Calculated properties

PBEsol run on tetragonal CoP in #109 finished: volume of the unit cell (Z = 4) = 91.71 Å³
r²SCAN run on tetragonal TiSi5Mo2Ru4 in #139 finished: unit cell volume (Z = 2) = 315.0 Å³
r2SCAN+SOC run on Hf4Si2GeZn in P-6m2 finished: cell volume V (Z = 1) = 157.6 Å³
LDA run on Se2S in P21 (remark: doubtful: it relaxed to a cell whose proportions differ from the given one's by over 8%) finished: unit cell volume = 135.4 Å³, number of formula units Z = 2
MACE-MPA-0 (machine-learned potential) run on rhombohedral K4SeTe in #166 finished: cell volume (hexagonal axes) = 764.4 Å³, number of formula units Z = 3
PBE run on rhombohedral MgPbSSe in #160 finished: unit-cell volume (hexagonal axes, 12 atoms) = 285.8 Å³
r²SCAN run on orthorhombic Gd4Au2O9 in #60 finished: unit-cell volume = 826.8 Å³, number of atoms in the cell = 60
LDA run on tetragonal Pb2InPO6 in #123 finished: volume of the unit cell (10 atoms) = 120.6 Å³, volume per atom = 12.06 Å³